DFT results

With r²SCAN, we obtain for CaGe(BO$_{3}$)$_{2}$ [R-3] a unit cell volume (hexagonal axes) of 300.0 Å³ and a number of formula units Z of 3.
With HSE, we obtain for lead tin telluride (Pb$_{4}$SnTe$_{5}$) [R-3m] a cell volume V (hexagonal axes, Z = 3) of 1023 Å³.
With GGA-PBEsol, we obtain for TiPt2O6 [P-31m] a unit cell volume of 94.14 Å³ and a number of atoms in the cell of 9.
With GGA-PBE, we obtain for hafnium titanium hydride (HfTiH$_{2}$) [Pm] a unit cell volume of 135.6 Å³ and a number of formula units Z of 3.
Calculations on AlB2-type ScZn$_{2}$ with MACE-MPA-0 (machine-learned potential) yield a unit cell volume (3 atoms) of 52.53 Å³.
Calculations on IrAsTe [Pmn2$_{1}$] with GGA-PBEsol yield a volume of the conventional unit cell of 121.9 Å³ and a number of formula units Z of 2.
With r²SCAN, we obtain for copper zinc gallium sulfide (CuZnGa$_{4}$S$_{8}$) [P1] a unit-cell volume of 291.1 Å³ and a number of atoms in the cell of 14.
Calculations on zinc-blende CdSe [F-43m] with GGA-PBEsol yield a volume of the unit cell of 224.0 Å³ and a number of formula units Z of 4.
Calculations on Ga$_{4}$PN$_{3}$ [P-43m] with GFN1-xTB (tight binding) yield a conventional cell volume of 121.8 Å³ and a number of atoms in the cell of 8.
Calculations on NbAu$_{2}$ intermetallic [Cmmm] with GGA-PBEsol yield a unit-cell volume of 100.9 Å³, a number of atoms in the cell of 6 and a volume per atom of 16.82 Å³.
Calculations on ordered K$_{0.5}$Rb$_{0.5}$Au [Fm-3m] with GGA-PBE yield a cell volume of 556.4 Å³ and a number of atoms in the cell of 16.
Calculations on lanthanum chromium oxide (La$_{2}$CrO$_{6}$) [I-42m] with PET-MAD-S 1.6 (machine-learned potential) yield a volume of the unit cell of 281.9 Å³ and a number of formula units Z of 2.
Calculations on iron titanium niobium oxide (Fe$_{5}$TiNbO$_{12}$) [R3] with r²SCAN+rVV10 yield a conventional cell volume (hexagonal axes, 57 atoms) of 607.1 Å³.
Calculations on lanthanum iodide (LaI$_{2}$) [P6$_{3}$/mmc] with r²SCAN+rVV10 yield a cell volume V of 242.9 Å³ and a number of atoms in the cell of 6.
Calculations on yttrium scandium oxide (Y$_{7}$ScO$_{12}$) [Pm] with r²SCAN yield a unit-cell volume (Z = 1) of 252.5 Å³.
Calculations on barium calcium lanthanum antimonide (Ba$_{2}$CaLaSb$_{3}$) [Pnma] with r²SCAN+rVV10 yield a unit-cell volume (28 atoms) of 1082 Å³.
With GGA-PBEsol, we obtain for clausthalite (PbSe) a volume of the unit cell (8 atoms) of 227.3 Å³.
Calculations on calcium lead molybdenum oxide (CaPbMo$_{2}$O$_{8}$) [I-4] with r²SCAN yield a volume of the unit cell of 336.5 Å³ and a number of atoms in the cell of 24.
With r²SCAN+U+rVV10, we obtain for manganese fluoride (Mn$_{2}$F$_{5}$) [P2$_{1}$] a volume of the unit cell (Z = 2) of 170.5 Å³.
Calculations on V4ZnInC2 [P-6m2] with r²SCAN yield a unit cell volume (Z = 1) of 100.2 Å³ and a volume per atom of 12.53 Å³.
With r²SCAN+SOC, we obtain for gold mercury lead telluride (Au$_{2}$HgPbTe$_{4}$) [I-42m] a volume of the unit cell (Z = 2) of 543.9 Å³.
With DFT-LDA, we obtain for BaScSiF [P4/nmm] a unit cell volume of 187.7 Å³, a number of formula units Z of 2 and a volume per atom of 23.47 Å³.
With GGA-PBE, we obtain for gamma-Si$_{3}$N$_{4}$ [Fd-3m] a unit cell volume (56 atoms) of 472.3 Å³.
With r²SCAN, we obtain for Sc$_{6}$Ni$_{7}$Al$_{16}$ intermetallic [Fm-3m] a conventional cell volume (Z = 4) of 1743 Å³.